Simulation summary

triclinic CoLi3MoO5 (P-1, No. 2) was studied in r2SCAN+U, where its formation enthalpy equals -2.00 eV atom⁻¹. cubic lithium antimonide (Li3Sb) (Pm-3n, No. 223) was studied in DFT (PBE), where its formation enthalpy equals -0.62 eV atom⁻¹. wolframite-type NiMoO4 (P2/c) was studied in r2SCAN+U, where its formation enthalpy equals -1.74 eV atom⁻¹. Experimentally, NiMoO4 (C2/m) has a formation enthalpy of -251.3 kcal/mol (298 K). Within r2SCAN+rVV10, orthorhombic uranyl tellurite (UTeO5) (Ama2, No. 40) is found to have a formation enthalpy of -2.32 eV atom⁻¹. Measurements on UTeO5 (phase not stated) find a formation enthalpy of -2.3783 eV/atom (298.15 K, solution calorimetry). Within r2SCAN meta-GGA, Sr2Zn2HfN4 (R-3m) is found to have a formation enthalpy of -0.93 eV atom⁻¹. rhombohedral BCuPt (R3m, No. 160) was studied in r2SCAN+rVV10, where its formation enthalpy equals 0.03 eV atom⁻¹. cubic AlB3N4 (P-43m, No. 215) was studied in PET-OMat-S (machine-learned potential), where its formation enthalpy equals -1.01 eV atom⁻¹. inverse spinel magnesium ferrite (Imma, No. 74) was studied in r2SCAN+U, where its formation enthalpy equals -2.11 eV atom⁻¹. When MgFe2O4 (α, cubic, Fd-3m) is measured, the formation enthalpy is -1428 kJ/mol. monoclinic vanadium pentasulfide (V2S5) (C2/m, No. 12) was studied in DFT (PBEsol), where its formation enthalpy equals -0.73 eV atom⁻¹. monoclinic MgO6Zn5 (Cm, No. 8) was studied in r2SCAN meta-GGA, where its formation enthalpy equals -1.83 eV atom⁻¹. monoclinic AlCsSTe (Cc, No. 9) was studied in HSEsol, where its formation enthalpy equals -1.21 eV atom⁻¹. Within r2SCAN+U, triclinic Co3F12Mn (P-1, No. 2) is found to have a formation enthalpy of -2.31 eV atom⁻¹.